DFT results

crystal & symmetry & functional & result \\
\hline
Sc6InP2S3 & C2/m & r2SCAN & energy above hull 102 meV/atom; cohesive energy 5.18 eV/atom; states at Fermi level 0.34 per eV per atom; unenhanced Sommerfeld coefficient 9.5 mJ/(mol K²); density 3.90 g/cm³ \\
Ti$_2$FeSi$_2$ & Immm, no. 71 & PBEsol+DMFT & electronic heat capacity coefficient γ 10.650 mJ/(mol K²) \\
ScAlB$_2$O$_6$ & R-3, no. 148 & r2SCAN, quasi-harmonic to first order, at constant pressure, with the electrons' part, if any & heat capacity at constant pressure at 300 K by r2SCAN 149 J/(mol K) \\
Co4GaAl2Sn & Pmmm & PBEsol+DMFT & electronic heat capacity coefficient γ 34.064 mJ/(mol K²) \\
Ni$_4$Zr$_3$Si$_4$ & Immm, no. 71 & ab initio molecular dynamics (r2SCAN, at a learned potential's melting point) & heat of fusion by ab initio dynamics 422 kJ/mol; change of volume on melting 6.6 %; volume of the crystal at the calculated melting point, by ab initio dynamics 15.23 Å³ per atom; density of the melt at the calculated melting point, by ab initio dynamics 5.77 g/cm³; mean diffusion coefficient of the melt's atoms at the calculated melting point, by ab initio dynamics 1.8 10⁻⁵ cm²/s; density of states at the Fermi level of the melt at the calculated melting point, by ab initio dynamics 0.63 per eV and atom \\
Ga$_3$Co$_2$ & P-3m1, no. 164 & r2SCAN & energy above hull 33 meV/atom; cohesive energy 3.76 eV/atom; states at Fermi level 0.62 per eV per atom; unenhanced Sommerfeld coefficient 7.35 mJ/(mol K²); density 8.06 g/cm³ \\
Np$_2$PbLiO$_8$ & C2/m, no. 12 & r2SCAN & energy above hull 116 meV/atom; cohesive energy 5.43 eV/atom; states at Fermi level 0.59 per eV per atom; unenhanced Sommerfeld coefficient 16.6 mJ/(mol K²); density 7.58 g/cm³; formation energy with spin-orbit coupling -2.462 eV/atom \\
NbNiSi & Pnma & PBEsol+DMFT at 600 K with a fixed double counting & magnetic ions' share of the states at the poorer edge of the gap by DMFT, taken as 0 if there is no gap or a wide band sets it 0.00 %; electronic heat capacity coefficient by DMFT 5.28 mJ/(mol K²) \\
HfTi2N4 & C2/m & PET-MAD, harmonic, at constant volume, on a structure that the potential relaxed and DFT didn't & harmonic heat capacity at 298 K by a learned potential 122.5 J/(mol K) \\
elpasolite Cs2KInF6 & Fm-3m & r2SCAN, harmonic & ratio of the lowest phonon gap's upper edge to its lower (1 if there is no gap) by r2SCAN 1.21; zero-point energy by r2SCAN 33.7 meV per atom; vibrational entropy at 298 K by r2SCAN 374 J/(mol K) \\
Cd$_3$Zr & Pm-3m, no. 221 & r2SCAN & energy above hull 0.0 meV/atom; cohesive energy 2.36 eV/atom; states at Fermi level 0.73 per eV per atom; unenhanced Sommerfeld coefficient 6.88 mJ/(mol K²); density 8.42 g/cm³ \\
RhTi$_7$ & Immm, no. 71 & r2SCAN & energy above hull 48 meV/atom; cohesive energy 4.98 eV/atom; states at Fermi level 1.07 per eV per atom; unenhanced Sommerfeld coefficient 20.08 mJ/(mol K²); density 5.50 g/cm³ \\